First-principles data

| Crystal | Space group | Theory | Result |
|---|---|---|---|
| monoclinic Nb2WMo2O14 | Cm | r2SCAN+rVV10 | conventional cell volume (38 atoms) 502.0 Å³; volume per atom 13.21 Å³ |
| cubic PtCu2Al | F-43m | HSE06 hybrid DFT | conventional cell volume 212.1 Å³; number of formula units Z 4 |
| CsCl-type ScRu | - | rSCAN | volume of the unit cell 32.54 Å³; number of formula units Z 1; volume per atom 16.27 Å³ |
| cubanite (CuFe2S3) | Pnma | BLYP | unit cell volume 465.1 Å³; number of formula units Z 4 |
| B2 LuIr | Pm-3m | vdW-DF2 | conventional cell volume 40.92 Å³; number of formula units Z 1; volume per atom 20.46 Å³ |
| trigonal oxygen | P3_221 | r2SCAN+D3(BJ) | cell volume 104.2 Å³; number of atoms in the cell 9; volume per atom 11.58 Å³ |
| cubic Cu3S4 | Fd-3m | MACE-MPA-0 (machine-learned potential) | volume of the conventional unit cell (56 atoms) 936.9 Å³; volume per atom 16.73 Å³ |
| hexagonal WMoSe4 | P-6m2 | GFN1-xTB (tight binding) | volume of the unit cell 116.1 Å³; number of atoms in the cell 6 |
| AgCu9 | P4/m | EAM (force field) | unit cell volume 124.2 Å³; number of formula units Z 1; volume per atom 12.42 Å³ |
| hexagonal InAlO3 | P6_3/mmc | DFT (PBEsol) | volume of the conventional unit cell 109.3 Å³; number of formula units Z 2 |
| Al2Sn2TeSe | P2/m | rev-vdW-DF2 | cell volume V (12 atoms) 369.1 Å³ |
| trigonal KIn(SeO3)2 | P-3 | r2SCAN meta-GGA | unit cell volume 173.7 Å³; number of atoms in the cell 10 |
| orthorhombic BaAg2SnTe4 | I222 | r2SCAN meta-GGA | unit cell volume (16 atoms) 558.9 Å³ |
| hexagonal CaNi2Si | P6_3/mmc | DFT (PBEsol) | volume of the conventional unit cell 131.1 Å³; number of atoms in the cell 8 |
| Ca2NiPd3Ge4 | P-4m2 | r2SCAN meta-GGA | unit cell volume (10 atoms) 182.5 Å³ |
| tetragonal AgGaSiS4 | I-4 | r2SCAN meta-GGA | volume of the unit cell (14 atoms) 301.4 Å³ |
| orthorhombic Sc4Ti3WN8 | Pmmn | r2SCAN meta-GGA | conventional cell volume (32 atoms) 329.3 Å³ |
| orthorhombic Sr4SeTe3 | Cmmm | LAK | unit cell volume 594.4 Å³; number of atoms in the cell 16 |
| trigonal Ni2HgSe3 | P-3m1 | PET-OMat-S (machine-learned potential) | unit-cell volume (12 atoms) 237.7 Å³ |
| tetragonal HgTl2ClF | I-4m2 | DFT (PBEsol) | unit-cell volume (Z = 2) 289.9 Å³ |
| monoclinic ScMoO4F | C2/m | PET-OMAD-S (machine-learned potential) | conventional cell volume (28 atoms) 475.2 Å³; volume per atom 16.97 Å³ |
| tetragonal ZrAuSiAs | P4/nmm | SevenNet-l3i5 (machine-learned potential) | unit cell volume 144.2 Å³; number of atoms in the cell 8 |
| orthorhombic HfWO4 | Cmmm | r2SCAN+rVV10 | cell volume V (Z = 2) 143.5 Å³; volume per atom 11.96 Å³ |
| monoclinic BaSr2Te2S | C2/c | GAM | unit cell volume (24 atoms) 914.7 Å³ |